Computed values

Q: What does r2SCAN give for Al12AgSc4 (Im-3m)?
A: The energy above hull (E_hull) is 73 meV atom⁻¹, the cohesive energy is 4.03 eV per atom, the DOS(E_F) is 0.34 per eV per atom, the γ_band is 13.8 mJ/(mol K²) and the density is 3.40 g/cm³.

Q: What does r2SCAN+rVV10 give for PdGeSeS2 (C2/m)?
A: The isochoric heat capacity C_V at T = 50 K is 31.5 J/(mol K), the isochoric heat capacity C_V at T = 100 K is 66.0 J/(mol K), the isochoric heat capacity C_V at T = 200 K is 100.5 J/(mol K), the isochoric heat capacity C_V at T = 298 K is 112.5 J/(mol K), the isochoric heat capacity C_V at T = 600 K is 121.5 J/(mol K) and the isochoric heat capacity C_V at T = 1000 K is 123.5 J/(mol K).

Q: What does PBEsol+DMFT give for V3S2 (I4/mmm)?
A: The Sommerfeld coefficient γ is 8.700 mJ/(mol K²).

Q: What does r2SCAN+rVV10 give for La6SiBi2Te3 (C2/m)?
A: The energy above hull (E_hull) is 14 meV atom⁻¹, the cohesive energy is 5.10 eV per atom, the DOS(E_F) is 0.39 per eV per atom, the γ_band is 11.0 mJ/(mol K²), the density is 6.72 g/cm³ and the formation energy E_f calculated with spin–orbit coupling (SOC) is -1.523 eV per atom.

Task: estimate the r2SCAN result for TlCa3N (Pm-3m).
Answer: energy above hull (E_hull) 27 meV atom⁻¹, cohesive energy 3.39 eV per atom, DOS(E_F) 0.55 per eV per atom, γ_band 6.50 mJ/(mol K²), density 4.73 g/cm³ and formation energy E_f calculated with spin–orbit coupling (SOC) -0.803 eV per atom

Q: What does r2SCAN+U give for K4U3MoO12 (I4/mmm)?
A: The isochoric heat capacity C_V at T = 50 K is 96 J/(mol K), the isochoric heat capacity C_V at T = 100 K is 236 J/(mol K), the isochoric heat capacity C_V at T = 200 K is 372 J/(mol K), the isochoric heat capacity C_V at T = 298 K is 426 J/(mol K), the isochoric heat capacity C_V at T = 600 K is 476 J/(mol K) and the isochoric heat capacity C_V at T = 1000 K is 490 J/(mol K).

Q: What does r2SCAN give for RhLa3 (Cmcm)?
A: The energy above hull (E_hull) is 38 meV atom⁻¹, the cohesive energy is 4.75 eV per atom, the DOS(E_F) is 1.14 per eV per atom, the γ_band is 10.72 mJ/(mol K²) and the density is 6.80 g/cm³.

Q: What does r2SCAN give for Sc3Mg3Zn2 (R3m)?
A: The energy above hull (E_hull) is 64 meV atom⁻¹, the cohesive energy is 2.68 eV per atom, the DOS(E_F) is 0.65 per eV per atom, the γ_band is 12.16 mJ/(mol K²) and the density is 3.48 g/cm³.

Task: estimate the r2SCAN+rVV10 result for Tl4K3I8 (C2/m).
Answer: energy above hull (E_hull) 53 meV atom⁻¹, cohesive energy 2.60 eV per atom, DOS(E_F) 0.13 per eV per atom, γ_band 4.7 mJ/(mol K²), density 4.85 g/cm³ and formation energy E_f calculated with spin–orbit coupling (SOC) -0.967 eV per atom

Q: What does r2SCAN give for Zn3Au5Ca4 (Pm)?
A: The energy above hull (E_hull) is 1 meV atom⁻¹, the cohesive energy is 3.18 eV per atom, the DOS(E_F) is 0.49 per eV per atom, the γ_band is 13.9 mJ/(mol K²), the density is 8.66 g/cm³ and the formation energy E_f calculated with spin–orbit coupling (SOC) is -0.706 eV per atom.

Task: estimate the r2SCAN result for ordered ScPdGa1.5Al0.5 (Cm).
Answer: energy above hull (E_hull) 44 meV atom⁻¹, cohesive energy 4.34 eV per atom, DOS(E_F) 0.40 per eV per atom, γ_band 3.72 mJ/(mol K²) and density 6.63 g/cm³

Task: estimate the r2SCAN result for Ce4LiGe4 (Pnma).
Answer: energy above hull (E_hull) 0.0 meV atom⁻¹, cohesive energy 4.51 eV per atom, DOS(E_F) 0.40 per eV per atom, γ_band 8.55 mJ/(mol K²) and density 6.18 g/cm³

Q: What does PBEsol+DMFT give for ordered Fe2Ga0.5Al2.5 (P4/mmm)?
A: The Sommerfeld coefficient γ is 16.810 mJ/(mol K²).

Q: What does r2SCAN give for ZrAlCuS4 (Imma)?
A: The isochoric heat capacity C_V at T = 50 K is 35.0 J/(mol K), the isochoric heat capacity C_V at T = 100 K is 86.1 J/(mol K), the isochoric heat capacity C_V at T = 200 K is 138.6 J/(mol K), the isochoric heat capacity C_V at T = 298 K is 156.8 J/(mol K), the isochoric heat capacity C_V at T = 600 K is 170.1 J/(mol K) and the isochoric heat capacity C_V at T = 1000 K is 172.9 J/(mol K).

Task: estimate the r2SCAN, quasi-harmonic to first order, at constant pressure, with the electrons' part, if any result for ordered LaErMgIn0.5Al0.5 (P-4m2).
Answer: C_P (r²SCAN, T = 300 K) 99.2 J/(mol K)

Task: estimate the r2SCAN result for PtCaSr2O6 (P21/c).
Answer: vibrational contribution to the entropy at 50 K 20 J/(mol K), vibrational contribution to the entropy at 100 K 67 J/(mol K), vibrational contribution to the entropy at 200 K 160 J/(mol K), vibrational contribution to the entropy at 298 K 235 J/(mol K), vibrational contribution to the entropy at 600 K 390 J/(mol K) and vibrational contribution to the entropy at 1000 K 513 J/(mol K)